the MgAl2O4(111) (Fd-3m)/BaTiSi3O9(11-20) (P-6c2) interface was studied in r2SCAN+rVV10, where its work of separation W_sep equals 2.54 J m⁻², its shortest interfacial contact distance equals 1.63 angstrom and its potential step due to the interface dipole equals -1.31 eV.
Within r2SCAN+rVV10, P3121 Se(10-10) on P42/mnm GeO2(101) is found to have a work of separation W_sep of 0.42 J m⁻², a shortest interfacial contact distance of 2.80 angstrom and a potential step due to the interface dipole of -0.84 eV.
I4/mmm Ba2SnO4(001) on P-3m1 Ba5Ta4O15(0001) was studied in r2SCAN+rVV10, where its work of separation W_sep equals 0.693 J m⁻², its shortest interfacial contact distance equals 2.58 angstrom and its potential step due to the interface dipole equals 0.0334 eV.
Within r2SCAN+rVV10, the TaSi2(0001) (P6422)/Sr2NI(0001) (R-3m) interface (remark: this method failed a lab check: work of separation) is found to have a work of separation W_sep of 0.526 J m⁻².
Within r2SCAN+rVV10, bilayer CrPS4 (remark: this method failed a lab check: work of separation) is found to have an ideal work of separation of 0.257 J m⁻².
Within r2SCAN+rVV10, the Ni2B(211) (I4/mcm)/GeSb2Te4(0001) (R-3m) interface (remark: this method failed a lab check: work of separation) is found to have a work of separation W_sep of 1.29 J m⁻².
the NbN(10-10) (P-6m2)/InGaAs2(001) (P-4m2) [zincblende (100)] interface was studied in r2SCAN+rVV10 (remark: this method failed a lab check: work of separation), where its work of separation W_sep equals 0.82 J m⁻².
Within r2SCAN+rVV10, the PrSF(001) (P4/nmm)/CdTe(100) (F-43m) interface is found to have a work of separation W_sep of 0.39 J m⁻², a shortest interfacial contact distance of 2.60 angstrom and a potential step due to the interface dipole of -0.10 eV.
the Ca3GeO(121) (Imma)/SrTiO3(110) (Pm-3m) interface was studied in r2SCAN+rVV10, where its work of separation W_sep equals 1.09 J m⁻² and its shortest interfacial contact distance equals 2.30 angstrom.
Within r2SCAN+rVV10, P63mc ZnO(10-10) on Pnma Zr3N4(100) is found to have a work of separation W_sep of 2.06 J m⁻², a shortest interfacial contact distance of 1.95 angstrom and a potential step due to the interface dipole of 0.30 eV.
the NbN(100) (Fm-3m)/ZnTe(100) (F-43m) interface was studied in r2SCAN+rVV10 (remark: this method failed a lab check: work of separation), where its work of separation W_sep equals 0.957 J m⁻².
Fm-3m TiN(100) on Pm-3m BaSnO3(100) was studied in r2SCAN+rVV10 (remark: this method failed a lab check: work of separation), where its work of separation W_sep equals 2.72 J m⁻².
Within r2SCAN+rVV10, a film of Ag(111) on LaGaO3(120) (remark: this method failed a lab check: a work of adhesion's change between two substrates) is found to have a work of separation W_sep of 0.79 J m⁻², an adhesion energy W_ad (capped at twice the metal's surface energy) of 0.79 J m⁻² and a contact angle θ of 111 degrees.
Within r2SCAN+rVV10, Fm-3m ErAs(100) on F-43m AlAs(100) (remark: this method failed a lab check: work of separation) is found to have a work of separation W_sep of 1.36 J m⁻².
P63mc InN(0001)A on R-3m GaGeTe(0001) was studied in r2SCAN+rVV10, where its work of separation W_sep equals 0.469 J m⁻² and its shortest interfacial contact distance equals 1.90 angstrom.
the TaMoN(001) (P4/nmm)/ZnTe(100) (F-43m) interface was studied in r2SCAN+rVV10 (remark: this method failed a lab check: work of separation), where its work of separation W_sep equals 0.957 J m⁻².